Calculated properties

Q: What does DFT (r2SCAN) give for LaAsP4 (P21/m) (at 300 K)?
A: The cubic forces at classical thermal displacements percent of harmonic is 17, the four phonon percent of heat carrying phonons scattering is 5 and the tunnelling percent of conductivity is 2.

Task: estimate the DFT (r2SCAN) result for the neutral point defect V_Te (site 4 of 6) in a sheet of BiIn3Te6 (simulation box of 40 atoms).
Answer: height between the outermost atoms 10.64 Å, mean outward shift of the defect site's first shell of neighbours -0.167 Å and largest shift of a host atom 0.883 Å

Task: estimate the DFT (r2SCAN) result for SrLa2YRu (P4/mmm).
Answer: electrons outside the atoms per formula unit 0.09

Task: estimate the DFT (r2SCAN) result for ZrNiSi2 (Cmcm).
Answer: reflectance (450 nm) 52 %, reflectance (550 nm) 52 %, reflectance (633 nm) 57 % and reflectance (650 nm) 57 %

Task: estimate the DFT (r2SCAN) result for Ti2RuPt (Cmcm, orthorhombic).
Answer: plasma frequency 3.65 eV, rms Fermi velocity 3.30 ×10⁵ m/s, resistivity times mean free path 13.1 ×10⁻¹⁶ Ω m², lowest plasma frequency 2.99 eV, highest plasma frequency 3.97 eV and resistivity times mean free path along best axis 10.8 ×10⁻¹⁶ Ω m²

Task: estimate the DFT (r2SCAN) result for Ti3BeB5 (Cmcm, orthorhombic).
Answer: density 4.30 g/cm³, energy above competing phases 23 meV/atom, cohesive energy 6.37 eV/atom and states at Fermi level 0.22 per eV per atom

Q: What does DFT (PBEsol) give for the neutral point defect Nb_i in Ba2BiNbO6 (R3, rhombohedral) (simulation box of 30 atoms)?
A: The largest shift of a host atom is 1.186 Å.

Task: estimate the r2SCAN+rVV10 result for Ag2TeSe2 (C2/m, monoclinic).
Answer: mean interband ε2 from 800 to 2500 nm 11